Calculated properties

In9Pt4La11 (Cmmm, #65); r2SCAN meta-GGA; states at the Fermi level: 0.61 per eV per atom
Ru3MgY2 (P63/mmc, #194); r2SCAN meta-GGA; unscreened plasma energy of free electrons: 4.04 eV; least unscreened plasma energy over polarisations: 3.04 eV; lowest plasmon: 8.52 eV; plasmonic quality −ε1/ε2 at 633 nm: 0.12; sunlight absorbed by an opaque piece: 38 %; daylight through a 10 nm film: 19 %
Bi3Y5 (P63/mcm, #193); r2SCAN+rVV10; magnetic moment: 0.16 μB/atom
ULi2Br6 (C2/m, #12); r2SCAN+U; rms displacement along one axis at 0 K (Li): 0.119 Å; rms displacement along one axis at 0 K (U): 0.037 Å; rms displacement along one axis at 0 K (Br): 0.057 Å
Au2Rb4AsP (Amm2, #38); r2SCAN meta-GGA; r2SCAN gap without the coupling: 1.17 eV
CaPb2UO6 (P21/c), (001) surface, ending in PbO over O, from the bulk band edges; HSE06 hybrid DFT; surface ionization energy: 6.08 eV
PdBa3I2 (Immm, #71); r2SCAN+rVV10; nearest neighbours (Ba–Pd): 3.07 Å; nearest neighbours (Ba–I): 3.55 Å
Ba4IrCuZn2 (P-6m2), (0001) surface, ending in Ba over CuZn; r2SCAN+rVV10; work function: 2.57 eV
ZnCd5O6 (C2/m, #12); HSE06 with spin–orbit coupling; undoped conductivity over relaxation time (600 K): 0.00063 ×10¹⁸ per Ω m s; undoped conductivity over relaxation time (900 K): 0.032 ×10¹⁸ per Ω m s
zincospiroffite (Zn2Te3O8), substitutional carbon impurity at the oxygen site, crystallographic site 8f, atomic coordinates (0.24, 0.52, 0.46); HSE06 hybrid DFT (remark: further charges may be stable); transition level above valence band (+4/+2): 1.81 eV; transition level below conduction band (+4/+2): 2.94 eV; transition level above valence band (+2/0): 2.65 eV; transition level below conduction band (+2/0): 2.10 eV; transition level above valence band (0/-2): 2.65 eV; transition level below conduction band (0/-2): 2.10 eV
AlScSr2O5 (Ima2, #46); r2SCAN meta-GGA; largest Pockels coefficient: 2.19 pm/V; largest n3r: 14.7 pm/V; largest n3r over the permittivity along the field: 0.65 pm/V
Pd3Cr (I4/mmm, #139); r2SCAN meta-GGA; electrons per atom (filled shells, Cr 3d): 4.8; band centre from the Fermi level (filled shells, Cr 3d): -1.83 eV; electrons per atom (filled shells, Pd 4d): 9.3; band centre from the Fermi level (filled shells, Pd 4d): -2.80 eV
PdCa2As2 (C2/m, #12); r2SCAN meta-GGA; volume: 22.4 Å³/atom
RuV8 (I4/mmm, #139); r2SCAN meta-GGA; magnetic moment: 0.00 μB/atom
Ti2AlN on Ge(111); r2SCAN meta-GGA; interface energy: -0.71 J/m²
SnZrSe4 (P-3m1, #164); DD-RSH-CAM with spin-orbit coupling; calculated excess of the least direct gap over the band gap by DD-RSH-CAM: 0.82 eV
LaAgCsBr5 (C2/c, #15); r2SCAN+rVV10; field gradient Vzz (Cs): 5.72 ×10²¹ V/m²; field gradient's asymmetry (Cs): 0.75; quadrupole coupling size (Cs): 0.475 MHz; highest NQR line (Cs): 0.096 MHz; field gradient Vzz (Ag): -3.61 ×10²¹ V/m²; field gradient's asymmetry (Ag): 0.41
CrAl2GaS6 (C2/c, #15), temp. 300 K; r2SCAN meta-GGA; lattice thermal conductivity (a): 3.9 W/(m K); lattice thermal conductivity (b): 4.2 W/(m K); lattice thermal conductivity (c): 5.8 W/(m K)
AlGaZnTe3Se (P1, #1); HSE06 with spin–orbit coupling; undoped Seebeck coefficient (best conducting, 900 K): -81 μV/K; undoped Seebeck coefficient (second, 900 K): -117 μV/K; undoped Seebeck coefficient (third, 900 K): -484 μV/K
BaMn2N3 (Cmcm); r2SCAN meta-GGA; shear modulus: 19.5 GPa; Young's modulus: 52.4 GPa; Poisson ratio: 0.35; density: 5.15 g/cm³; hydrostatic bulk modulus: 55.4 GPa; universal anisotropy index: 6.6
Cu3SeF8 (C222, #21); r2SCAN meta-GGA; volume: 14.1 Å³/atom
VMgLa2N (P4/mmm, #123); r2SCAN meta-GGA; largest spin moment within a sphere: 1.44 μB
V2CrNaO7 (C2, #5); r2SCAN+U; mean Bader charge (Na): 0.89 e; mean Bader charge (Cr): 1.98 e; mean Bader charge (V): 2.30 e; mean Bader charge (O): -1.07 e
glassy Hf33.33O66.67, substitutional scandium impurity at the hafnium site, site average; HSE06 hybrid DFT (remark: this method missed its lab check; a learned potential made the glass; only 2 of 6 sites gave a value); vertical level above valence band (charge -1 to 0): 0.00 eV; vertical level below conduction band (charge -1 to 0): 5.67 eV
VRhPdAu (P4mm); r2SCAN meta-GGA; states at the Fermi level per eV per atom of its element (V 3d): 1.10; states at the Fermi level per eV per atom of its element (Rh 4d): 0.58; states at the Fermi level per eV per atom of its element (Pd 4d): 0.30; states at the Fermi level per eV per atom of its element (Au 5d): 0.17
Cu5Nb (F-43m, #216); DFT-LDA; density of states within about 0.2 eV of the Fermi level: 0.463 states/eV per atom
LaCoSi (I41md); WC; density of states within about 0.2 eV of the Fermi level: 0.891 states/eV per atom
Fe2NiLi2O5 (P-1, #2); r2SCAN+U; formation energy: -1.78 eV/atom
C10H16CaCuO10 (P-1, #2); r2SCAN+rVV10; shear modulus: 8.5 GPa; Young's modulus: 22.5 GPa; Poisson ratio: 0.33; density: 1.88 g/cm³; hydrostatic bulk modulus: 19.9 GPa; universal anisotropy index: 10
Zn2Ir2La (P4/mmm, #123), neutral missing iridium atom, under iridium-rich conditions; r2SCAN meta-GGA; formation energy: 1.42 eV
PtSnTiTe6 (P3m1, #156); r2SCAN+D3(BJ); lowest optical phonon at the zone centre (negative if imaginary): 19.54 cm⁻¹
GaCu6Si (Pmm2, #25); r2SCAN meta-GGA; mean Bader charge (Cu): -0.04 e; mean Bader charge (Ga): 0.24 e; mean Bader charge (Si): 0.03 e